Formula & Space group & Method & Result \\
\hline
trigonal AgSbSn & P3m1 & DFT-r2SCAN & unit-cell volume (Z = 1) 76.77 Å³ \\
tetragonal ClFeMoO$_{4}$ & P4/nmm & r2SCAN+U & unit-cell volume (14 atoms) 237.7 Å³; volume per atom 16.98 Å³ \\
Sn2TiSe6 & P-31m & rev-vdW-DF2 & unit-cell volume 223.6 Å³; number of formula units Z 1; volume per atom 24.85 Å³ \\
orthorhombic HgPb$_{3}$S$_{3}$Se & Pmmm & mBEEF & unit-cell volume (Z = 1) 208.7 Å³; volume per atom 26.09 Å³ \\
TiSe2S & P21/m & HSE06+D3 & unit-cell volume 163.9 Å³; number of atoms in the cell 8 \\
tetragonal KMgSb & P4/nmm & DFT-PBE & unit-cell volume 195.5 Å³; number of atoms in the cell 6 \\
orthorhombic Nb$_{5}$Ni & Cmmm & PET-MAD-S 1.6 (machine-learned potential) & unit-cell volume 202.1 Å³; number of formula units Z 2 \\
monoclinic La$_{8}$Si$_{2}$Zn & C2/m & DFT-r2SCAN & unit-cell volume (Z = 2) 659.3 Å³ \\
tetragonal CdO$_{3}$Sr$_{2}$ & I4/mmm & SevenNet-l3i5 (machine-learned potential) & unit-cell volume 196.8 Å³; number of formula units Z 2; volume per atom 16.40 Å³ \\
monoclinic AlPd$_{2}$ & C2/m & DFT-PBEsol & unit-cell volume 173.0 Å³; number of atoms in the cell 12; volume per atom 14.41 Å³ \\
PbF2 & Fm-3m & r2SCAN0 & unit-cell volume 205.7 Å³; number of formula units Z 4 \\
2H-SnS2 & P-3m1 & r2SCAN+D3(BJ)-ATM & unit-cell volume 69.72 Å³; number of atoms in the cell 3 \\
monoclinic Cu$_{3}$Ge$_{18}$O$_{32}$ & Cm & DFT-r2SCAN & unit-cell volume (Z = 2) 1066 Å³ \\
triclinic AlS$_{3}$TeTlZn & P1 & DFT-r2SCAN & unit-cell volume (7 atoms) 178.2 Å³ \\
triclinic AuCoH$_{4}$O$_{4}$ & P$\bar{1}$ & r2SCAN+rVV10 & unit-cell volume 94.83 Å³; number of formula units Z 1; volume per atom 9.483 Å³ \\
1T-LiTiSe2 & P-3m1 & r2SCAN+rVV10 & unit-cell volume 74.00 Å³; number of atoms in the cell 4 \\